According to optB88-vdW, NbS₂ in R3̄m, #166 has a unit cell volume (hexagonal axes, 9 atoms) of 182.0 Å³.
According to DFT-r2SCAN, LaSiBO₅ stillwellite in P3₁21, #152 has a unit cell volume of 275.3 Å³ and a number of atoms in the cell of 24.
At the DFT-r2SCAN level, Ba₂Cu₃VS₆ in C2/c, #15 shows a unit cell volume (48 atoms) of 1055 Å³ and a volume per atom of 21.97 Å³.
According to DFT-r2SCAN, Ni2CuB in Cmcm has a unit cell volume of 150.7 Å³ and a number of formula units Z of 4.